crystal & space group & system & theory & remark & result & experiment \\
\hline
amorphous La46Si35Ti19 oxide & - & - & r2SCAN+rVV10 & a learned potential made the glass & electronic dielectric constant 3.66; static dielectric constant 16.4 & - \\
Cl$_{6}$NpPbRb & P$\bar{3}$1c & - & r2SCAN+U & - & volume 36.6 Å³ per atom & - \\
HfY$_{7}$ & Fm$\bar{3}$m & - & DFT (r2SCAN) & - & states at Fermi level with spin-orbit coupling 1.23 per eV per atom; cohesive energy with spin-orbit coupling 4.17 eV/atom & - \\
TaTi$_{2}$ & Cmcm & - & OFR2 & - & formation energy 0.09 eV per atom & - \\
aluminum orthovanadate (AlVO$_{4}$) & C2/m & oxygen interstitial & r2SCAN with HSE06 band edges & - & transition level above valence band (+2/+1) 1.04 eV; transition level below conduction band (+2/+1) 2.83 eV; transition level above valence band (+1/0) 1.68 eV; transition level below conduction band (+1/0) 2.19 eV; transition level above valence band (0/-2) 2.26 eV; transition level below conduction band (0/-2) 1.61 eV & - \\
MgPdRhZn & F$\bar{4}$3m & - & hybrid DFT (HSE06) & - & lowest optical phonon at the zone centre (negative if imaginary) 159.7 cm⁻¹ & - \\
zinc selenogallate (ZnGa$_{2}$Se$_{4}$) & P$\bar{4}$2m & - & DD-RSH-CAM & - & computed widest gap near the Fermi level 2.494 eV; computed gap between filled and empty levels 2.494 eV & ZnGa2Se4 (phase not stated): band gap 2.2 eV (298 K, approximate) \\
calcium nitride fluoride (Ca$_{2}$NF) & Fd$\bar{3}$m & (210) surface, top layer Ca, then Ca$_{2}$N$_{2}$F$_{2}$, from the bulk band edges & DFT (r2SCAN) & - & surface electron affinity 0.63 eV & - \\